DFT (r2SCAN) gives Zr$_9$Al$_4$O$_3$ in No. 194 an optical dielectric constant (real part, 633 nm) of 5.9 and an imaginary dielectric function ε$_2$(633 nm) of 22.
DFT (r2SCAN) gives Y$_2$Al$_3$ in No. 71 an optical dielectric constant (real part, 633 nm) of -0.42 and an imaginary dielectric function ε$_2$(633 nm) of 21.